Simulation summary

Formula	Space group	Functional	Result
La3Os2O10	C2/m	r2SCAN	electron effective mass along a direction 8° from [001] 7.1 m₀; effective mass of electrons along the crystallographic b axis 19 m₀; CB effective mass m_e* at 8° from the a* direction 32 m₀
Y2Hf2O5Se2	I4/mmm	r2SCAN	mean energy of the longitudinal polar phonons 56 meV
AlPt₅Zn₂	Pbam	r2SCAN	absorption cross section per particle volume (C_abs/V) for a small sphere immersed in water, 400 to 700 nm 16 μm²/μm³; absorption cross section per particle volume (C_abs/V) for a small sphere immersed in water, 700 to 1350 nm 3.1 μm²/μm³
BrGaH	Immm	LDA	relative permittivity ε_r (electronic contribution, averaged over directions) 5.001; polarization-averaged long-wavelength refractive index 2.236